r2SCAN+rVV10 shifted to the HSE06 gap predicts that monoclinic TlCs2SbBr6 (P21/c) has an a-axis refractive index at 589 nm of 2.42, a n (E ∥ b, λ = 589 nm) of 2.47 and a refractive index at 589 nm normal to the ab plane of 2.62. r2SCAN+rVV10 shifted to the HSE06 gap gives monoclinic Cs2O2Cl (C2/m) a n (E ∥ b, λ = 589 nm) of 1.62, an index of refraction at 589 nm along a principal axis tilted 23° from a of 1.63 and a n(589 nm) at 51° from c of 1.71. r2SCAN+rVV10 shifted to the HSE06 gap gives hexagonal Er2Cs3I9 (P63/mmc) a n(E ⊥ c) at 589 nm of 2.03 and a n (E ∥ c, λ = 589 nm) of 2.02. r2SCAN shifted to the HSE06 gap gives orthorhombic ErSeO3Cl (Pnma) an a-axis refractive index at 589 nm of 1.77, a n (E ∥ b, λ = 589 nm) of 1.81 and a n (E ∥ c, λ = 589 nm) of 1.87. r2SCAN shifted to the HSE06 gap gives trigonal AlHgRbF6 (P312) a n(E ⊥ c) at 589 nm of 1.46 and a n (E ∥ c, λ = 589 nm) of 1.42. r2SCAN shifted to the HSE06 gap gives tetragonal WTi2MgPb4O12 (I4/mmm) a n(E ⊥ c) at 589 nm of 2.61 and a n (E ∥ c, λ = 589 nm) of 2.59. r2SCAN+U shifted to the HSE06 gap gives monoclinic TiGa2F8 (C2/m) a n(589 nm) at 23° from c of 1.70, an index of refraction at 589 nm along a principal axis tilted 26° from a of 1.72 and a n (E ∥ b, λ = 589 nm) of 1.88. r2SCAN shifted to the HSE06 gap predicts that orthorhombic NH4RbSO4 (Pnma) has an a-axis refractive index at 589 nm of 1.56, a n (E ∥ b, λ = 589 nm) of 1.54 and a n (E ∥ c, λ = 589 nm) of 1.54.